DFT results

Compound & Space group & System & Method & Remark & Result & expt. \\
\hline
layered double perovskite BaCo$_{2}$LaO$_{6}$ & - & - & r²SCAN+U & - & density of electronic states at ε$_{F}$ 0.16 per eV per atom & - \\
Cu$_{2}$O$_{5}$Sc$_{2}$ & Pna2$_{1}$ & (110)-oriented surface, CuO termination above half a layer of Sc$_{2}$O$_{2}$ and ScO$_{3}$, from the bulk band edges & r²SCAN & - & conduction band minimum below the vacuum level 3.42 eV & - \\
Ca$_{2}$O$_{6}$OsY & P2$_{1}$/c & - & r²SCAN & - & principal component of the electric field gradient at the calcium site -2.65 ×10²¹ V/m²; Ca quadrupolar asymmetry parameter η$_{Q}$ 0.51; magnitude of the Ca quadrupole coupling constant 2.61 MHz; highest zero-field quadrupole resonance frequency of the Ca nuclei 0.545 MHz; principal component of the electric field gradient at the yttrium site 2.58 ×10²¹ V/m²; Y quadrupolar asymmetry parameter η$_{Q}$ 0.88 & - \\
HgBeTe2 & Pna21 & - & r²SCAN+rVV10 & - & r.m.s. amplitude of vibration of mercury parallel to the a axis at 298 K 0.154 Å; root-mean-square displacement of mercury atoms along b at 298 K 0.149 Å; rms displacement of Hg along c at 298 K 0.143 Å; r.m.s. amplitude of vibration of beryllium parallel to the a axis at 298 K 0.117 Å; root-mean-square displacement of beryllium atoms along b at 298 K 0.117 Å; rms displacement of Be along c at 298 K 0.115 Å & - \\
CeP$_{2}$S$_{7}$Tl$_{2}$ & P2$_{1}$/c & (001)-oriented surface, TlS termination above P & r²SCAN+rVV10 & - & magnetic moment within the atomic spheres of the uppermost Ce atoms 0.97 Bohr magnetons & - \\
AlInRb$_{2}$Sn$_{4}$ & P2$_{1}$ & temperature: 300 & r²SCAN & - & maximum directional lattice thermal conductivity at room temperature from the Boltzmann transport equation with r2SCAN 0.99 W m-1 K-1; lattice contribution to the thermal conductivity at room temperature (directional average, single isotope per element, r2SCAN + BTE) 0.95 W m-1 K-1; four-phonon (4ph) share of scattering among the phonons responsible for heat transport at room temperature from the Peierls–Boltzmann equation in r2SCAN 7.4 %; thermal-conductivity-weighted median phonon mean free path at room temperature from r2SCAN BTE calculations 44.0 nm; κ$_{L}$ along a at room temperature (BTE, r2SCAN) 0.88 W m-1 K-1; b-axis lattice thermal conductivity at room temperature from the Boltzmann transport equation with r2SCAN 0.99 W m-1 K-1 & - \\
sulvanite Cu3NbSe4 & P-43m & electrons & r²SCAN + SOC & - & S at carrier concentration 1e+18 cm⁻³ and T = 300 K -608 μV/K; S at carrier concentration 1e+19 cm⁻³ and T = 300 K -410 μV/K; S at carrier concentration 1e+20 cm⁻³ and T = 300 K -219 μV/K; S at carrier concentration 1e+21 cm⁻³ and T = 300 K -73 μV/K & - \\
InSe$_{2}$Ti & P$\bar{6}$m2 & - & r²SCAN & - & plasma frequency ω$_{p}$ 3.45 eV; √⟨v_F²⟩ 4.54 ×10⁵ m/s; λ × ρ$_{0}$ 23.2 ×10⁻¹⁶ Ω m²; minimum plasma frequency 2.12 eV; maximum plasma frequency 3.96 eV; resistivity scaling figure of merit ρλ for the best axis 18.4 ×10⁻¹⁶ Ω m² & - \\
Pb4Sn4Se2Te5S & C2/m & - & PET-OMAD-S (machine-learned potential) & - & bulk modulus B 48 GPa & - \\
As$_{3}$GeSi$_{2}$ & C2/m & - & r²SCAN+rVV10 and r²SCAN & - & wavenumber of the most intense infrared band 365 1/cm; I$_{IR}$ of the strongest band 137 km/mol; summed IR intensity ΣI_IR 493 km/mol; ω$_{LO}$,max 448 1/cm & - \\
MgPd$_{8}$ & I4/mmm & - & PBEsol+DMFT at 600 K with a fixed double counting, paramagnetic & - & DMFT gap in the paramagnetic phase 0.0 eV; DMFT mass renormalization 1.15; Sommerfeld constant per formula unit calculated within DMFT 27.5 mJ/(mol K²); largest equal-time local moment along one axis in DMFT 0.68 Bohr magnetons; maximum single-axis long-lived local moment of the paramagnetic phase from DMFT 0.08 Bohr magnetons & - \\
AlNi$_{3}$Sn & R$\bar{3}$m & - & r²SCAN & - & formation enthalpy -0.29 eV/atom & - \\
a-Al$_{42.86}$N$_{14.29}$O$_{42.86}$ & - & holes trapped by the film itself, site-to-site average & HSE & this method failed its lab check in oxides; a learned potential made the glass & double donor level (+2/+1) above E$_{v}$ 1.09 eV; double donor level (+2/+1) below E$_{c}$ 3.48 eV; donor level (+1/0) above E$_{v}$ 0.97 eV; donor level (+1/0) below E$_{c}$ 3.60 eV; transition level (+2/0) above E$_{v}$ 1.03 eV; transition level (+2/0) below E$_{c}$ 3.54 eV & - \\
AuTi$_{2}$Zr$_{2}$ & Cmmm & - & optB88-vdW & - & density of states within about 0.2 eV of the Fermi energy 1.127 states/eV per atom & - \\
AlAs$_{4}$Mn$_{3}$Mo & Ama2 & - & r²SCAN+rVV10 & - & V/N 18.0 A^3/atom & - \\
Cl$_{3}$Re$_{6}$Se$_{8}$Tl & P$\bar{1}$ & - & r²SCAN & - & Se 4p-band center vs. VBM (occupied states) -2.89 eV; Cl 3p electron count per atom (filled states) 5.4; Cl 3p-band center vs. VBM (occupied states) -2.77 eV & - \\
Au$_{9}$InSn$_{2}$ & P$\bar{6}$m2 & - & optB88-vdW & - & density of states within about 0.4 eV of the Fermi energy 0.340 states/eV per atom & - \\
Li$_{2}$Mg & Cmcm & - & SevenNet-0 (machine-learned potential) & - & V/N 20.3 A^3/atom & - \\
CaHAsO$_{4}$·2H$_{2}$O & Cc & - & r²SCAN+rVV10 & - & F$_{vib}$(50 K) 163 meV/atom; F$_{vib}$(100 K) 162 meV/atom; F$_{vib}$(200 K) 155 meV/atom; F$_{vib}$(298 K) 142 meV/atom; F$_{vib}$(600 K) 77 meV/atom; F$_{vib}$(1000 K) -55 meV/atom & - \\
HfPdS$_{6}$Zr & P1 & (010)-plane biaxial strain: -2% & rev-vdW-DF2 & - & strain energy E$_{s}$ 7.414 meV/atom; average in-plane normal stress (+ tensile, − compressive) -3.039 GPa & - \\
Li$_{7}$Nb & Fm$\bar{3}$m & - & HISS & - & V/N 19.6 A^3/atom & - \\
AsSc$_{5}$Te$_{5}$ & C2/m & Te$_{Sc}^{×}$ defect (site 1 of 3), 33-atom host supercell, chemical potentials taken from the elemental phases & r²SCAN & - & energy of formation 3.57 eV & - \\
zirconium monosulfide & I4$_{1}$md & - & HSE & - & calculated min. direct gap 0.45 eV; calculated band-gap energy (incl. SOC) 0.29 eV; calculated minimum direct band gap with spin-orbit coupling 0.38 eV & ZrS (NaCl type, Fm-3m): band gap 0 eV (a metal, no gap) \\
SrAg2GeS4 & I222 & - & HSE & - & ε$_{inf}$ 5.67; n 2.38; birefringence Δn 0.214; sub-gap reflectivity R 0.167; electronic contribution to the polarizability 26.3 Å³ per formula unit & - \\
Ta4MnSi & P4/mcc & - & r²SCAN & - & second-order elastic constant C$_{11}$ 336 GPa; second-order elastic constant C$_{12}$ 167 GPa; second-order elastic constant C$_{13}$ 124 GPa; second-order elastic constant C$_{33}$ 367 GPa; second-order elastic constant C$_{44}$ 124 GPa; second-order elastic constant C$_{66}$ 118 GPa & - \\
Tb3CuSnSe7 & P63 & - & r²SCAN & - & basal-plane hole effective mass 0.72 m0; hole eff. mass (c direction) 2.8 m0 & - \\
a-W$_{72}$Y$_{15}$N$_{13}$ & - & - & r²SCAN & a learned potential made the glass; the alloy has partly unmixed & isochoric specific heat capacity from harmonic phonons at 500 K 0.164 J/g·K; isochoric specific heat capacity from harmonic phonons at 600 K 0.165 J/g·K & - \\
4H SiC(0001)A covered by NdTe(100) & - & - & r²SCAN+rVV10 & this method failed a lab check: work of separation & interface separation energy 2.30 J/m2 & - \\
Ba$_{5}$Cr$_{5}$O$_{14}$ & C2/m & - & r²SCAN+U & has imaginary modes; may be too low, without LO-TO splitting & maximum phonon frequency 821 1/cm & - \\
IrNi$_{3}$Si$_{2}$ & Pmc2$_{1}$ & - & r²SCAN & - & N(E$_{F}$) with SOC 0.27 per eV per atom; binding energy per atom relative to free atoms (SOC included) 5.44 eV/atom & - \\
C$_{2}$Y$_{3}$ & P$\bar{3}$m1 & - & r²SCAN+D4 & - & exfoliation energy normalised by in-plane area 84.1 meV/Å²; exfoliation energy E$_{exf}$ (dispersion term omitted) 76.51 meV/Å² & - \\
LiTlPdO4 & Imma & - & r²SCAN shifted to the HSE06 gap & - & calculated blueshift of the absorption onset from the bandgap 0.70 eV; lowest photon energy with direct absorption coefficient α$_{dir}$ ≥ 10 μm⁻¹ 3.54 eV; α at 589 nm (direct transitions only) 0.00 per μm; ideal solar cell efficiency for a 0.5 μm thick absorber with direct absorption only 2.6 % & - \\